Crystal & Space group & Theory & Remark & Total magnetic moment [μB per formula unit] \\
\hline
HgCoOSe & P3m1 & GGA-PBEsol & not the ground state; doubtful & 1.84 \\
Ca$_3$NpN$_4$ & I4/mmm & r²SCAN & - & 0.00 \\
La3TiAl2O9 & P4/mmm & RPBE & another spin order may be lower & 0.77 \\
Hf4Al3 & P6/mmm & r²SCAN & - & 0.00 \\
RbAcS$_2$ & R$\bar{3}$m & HSE & - & 0.00 \\
Ba$_3$SeO$_6$ & R$\bar{3}$ & r²SCAN & - & 0.00 \\
LiCl·H$_2$O & Pmma & r²SCAN & - & 0.00 \\
ZnFe$_2$O$_4$ & I4$_1$/amd & GGA-PBEsol & - & 0.00 \\
FeMnGe & P6$_3$/mmc & PW91 & other calculations of this phase find no net moment & 4.47 \\
Mn4Si3 & P-31m & r²SCAN & - & 10.49 \\
BeIn2S4 & Fd-3m & r2SCAN+rVV10 & - & 0.00 \\
Li$_4$RhOsO$_6$ & C2 & r²SCAN & - & 0.00 \\
MgPdSn & F$\bar{4}$3m & r²SCAN & - & 0.00 \\
MnFe$_4$Co$_3$ & Pm & DFT-LDA & another spin order may be lower & 16.46 \\
SrCuF$_4$ & I4/mcm & r²SCAN & - & 0.00 \\
Ag$_2$BiTeI$_3$ & Cm & r2SCAN+rVV10 & - & 0.00 \\